Calculated properties

| Crystal | Space group | Case | experimental value | Method | Result |
|---|---|---|---|---|---|
| rock-salt TaC | Fm-3m | +2.4% uniaxial strain along [001] | unstrained TaC (Fm-3m): density 14.4 g/cm³ (X-ray) | PBEsol | density 14.40 g/cm³; mean distance to the nearest neighbour 2.212 Å; shortest distance from Ta to its first shell of neighbours 2.212 Å; longest distance from Ta to its first shell of neighbours 2.273 Å; mean transverse strain -0.363 % |
| NaLi2(NO3)3 | C2/c | - | - | r2SCAN | density 2.37 g/cm³; energy above competing phases 11 meV/atom; cohesive energy 3.95 eV/atom |
| B4 Gd3 Tl1 | P-6m2 | - | - | r2SCAN | density 9.25 g/cm³; cohesive energy 5.33 eV/atom; states at Fermi level 0.31 per eV per atom |
| K1 Na1 Pd1 Te2 | Pmmn | - | - | r2SCAN | density 4.69 g/cm³; energy above competing phases 28 meV/atom; cohesive energy 2.98 eV/atom |